Computed values

r2SCAN+rVV10 gives Fr2MnVS4 in C2/c a b-axis hole effective mass of 1.2 m_e.